compound & symmetry & theory & result \\
\hline
Cu2HO5P & P2_1/c, No. 14 & r2SCAN & energy offset ΔE to the next same-spin valence band 0.00 eV \\
MnPtHfO6 & P42nm & r²SCAN+U & energy offset ΔE to the next same-spin valence band 0.00 eV \\
F10Na4Pa & P4/m, No. 83 & r2SCAN & energy offset ΔE to the next same-spin valence band 0.00 eV \\
Sr2CrSbO6 & P21/c & r²SCAN+U & energy offset ΔE to the next same-spin valence band 0.14 eV \\
EuHfO3 & Imma, No. 74 & r2SCAN & energy offset ΔE to the next same-spin valence band 0.00 eV \\
FeIn2Se4 & I-42m, No. 121 & r²SCAN+rVV10 & energy offset ΔE to the next same-spin valence band 0.65 eV \\
LaV(PO4)2 & C2 & r²SCAN+U & energy offset ΔE to the next same-spin valence band 0.34 eV \\
La2MnO2Se2 & Cmc2_1, No. 36 & r2SCAN & energy offset ΔE to the next same-spin valence band 0.16 eV \\
HfMnS6Sc2 & R3, No. 146 & r2SCAN & energy offset ΔE to the next same-spin valence band 0.00 eV \\
Cl6CrInPb & P312, No. 149 & r²SCAN+U+rVV10 & energy offset ΔE to the next same-spin valence band 0.08 eV \\
AsCl6KMn & P312, No. 149 & r²SCAN+U+rVV10 & energy offset ΔE to the next same-spin valence band 0.00 eV \\
LiNbO3-type MnO3Sn & - & r²SCAN+U & energy offset ΔE to the next same-spin valence band 0.02 eV \\
dolomite-type B2MnO6Sn & - & r²SCAN+U & energy offset ΔE to the next same-spin valence band 0.05 eV \\
NiO8P2Pb2 & P2_1/c, No. 14 & r²SCAN+U & energy offset ΔE to the next same-spin valence band 0.00 eV \\
Ce2InRb3Se6 & C2/m, No. 12 & r²SCAN+rVV10 & energy offset ΔE to the next same-spin valence band 0.00 eV; energy offset to the valence-band maximum of the other spin channel 1.55 eV \\
Sr3CoNbO7 & Aea2 & r²SCAN+U & energy offset ΔE to the next same-spin valence band 0.68 eV \\
Cl6K2Re & P4/mnc, No. 128 & r²SCAN+rVV10 & energy offset ΔE to the next same-spin valence band 0.26 eV \\
PuSe4Tl & P4/nbm, No. 125 & r²SCAN+rVV10 & energy offset ΔE to the next same-spin valence band 0.10 eV \\
BaPaUO6 & P-31c & r2SCAN & energy offset ΔE to the next same-spin valence band 0.00 eV; energy offset to the valence-band maximum of the other spin channel 2.12 eV \\
C2H8Br3CuNO & P-1 & r²SCAN+rVV10 & energy offset ΔE to the next same-spin valence band 0.04 eV \\
Cu3F12K2Ru & C2, No. 5 & r2SCAN & energy offset ΔE to the next same-spin valence band 0.58 eV \\
La2MnZrS6 & P21/c & r2SCAN & energy offset ΔE to the next same-spin valence band 0.06 eV \\
BaLa2Cr2TiO9 & Cmmm & r²SCAN+U & energy offset ΔE to the next same-spin valence band 0.00 eV \\
CoNd2O6Pt & P2_1/c, No. 14 & r²SCAN+U & energy offset ΔE to the next same-spin valence band 0.00 eV \\